{"formula": "monoclinic ZnTlGaSe2Te2", "sg": "C2", "xc": "DFT-r2SCAN", "mean atomic volume [Å3/atom]": 29.8}
{"formula": "ZnO", "case": "Hf migration by the interstitial mechanism, wurtzite, charge +4", "xc": "RPA+ on r2SCAN's orbitals", "remark": "this method missed its lab check", "E_m in the (0 0 1) plane [eV]": 1.96}